Computed values

K4 S8 Sc1 Y3 [R-3m] / r2SCAN+rVV10 / electric field gradient V_zz at Y 2.29 ×10²¹ V/m² / EFG asymmetry parameter η at the Y site 0.24 / electric field gradient V_zz at Sc 0.43 ×10²¹ V/m² / EFG asymmetry parameter η at the Sc site 0.00 / size of the Sc NMR quadrupolar coupling C_Q 2.29 MHz / highest ν_NQR(Sc) 0.491 MHz
Sn1 Zr4 [Imma] / r2SCAN meta-GGA / electric field gradient V_zz at Sn -3.16 ×10²¹ V/m² / EFG asymmetry parameter η at the Sn site 0.83
Ag2 O7 P2 [C2/m] / r2SCAN meta-GGA / electric field gradient V_zz at Ag -9.74 ×10²¹ V/m² / EFG asymmetry parameter η at the Ag site 0.36 / electric field gradient V_zz at P 6.24 ×10²¹ V/m² / EFG asymmetry parameter η at the P site 0.35
C18H10N2S2 [Pmn21] / r2SCAN+rVV10 / electric field gradient V_zz at N -9.39 ×10²¹ V/m² / EFG asymmetry parameter η at the N site 0.28 / size of the N NMR quadrupolar coupling C_Q 4.64 MHz / highest ν_NQR(N) 3.80 MHz
Mn1 Ru3 Y2 [R-3m] / r2SCAN meta-GGA / electric field gradient V_zz at Y -0.89 ×10²¹ V/m² / EFG asymmetry parameter η at the Y site 0.00 / electric field gradient V_zz at Mn -5.57 ×10²¹ V/m² / EFG asymmetry parameter η at the Mn site 0.00 / size of the Mn NMR quadrupolar coupling C_Q 44.5 MHz / highest ν_NQR(Mn) 13.3 MHz
As1 Ga1 Ti4 [P4/mcc] / r2SCAN meta-GGA / electric field gradient V_zz at Ti 1.31 ×10²¹ V/m² / EFG asymmetry parameter η at the Ti site 0.03 / size of the Ti NMR quadrupolar coupling C_Q 7.84 MHz / highest ν_NQR(Ti) 1.68 MHz / electric field gradient V_zz at Ga 5.63 ×10²¹ V/m² / EFG asymmetry parameter η at the Ga site 0.00
VMo4 [R-3m] / r2SCAN meta-GGA / electric field gradient V_zz at V 0.19 ×10²¹ V/m² / EFG asymmetry parameter η at the V site 0.00 / size of the V NMR quadrupolar coupling C_Q 0.244 MHz / highest ν_NQR(V) 0.052 MHz
Sc2TiPd3 [Cmmm] / r2SCAN meta-GGA / electric field gradient V_zz at Sc -0.95 ×10²¹ V/m² / EFG asymmetry parameter η at the Sc site 0.92 / size of the Sc NMR quadrupolar coupling C_Q 5.07 MHz / highest ν_NQR(Sc) 0.988 MHz / electric field gradient V_zz at Ti 1.59 ×10²¹ V/m² / EFG asymmetry parameter η at the Ti site 0.18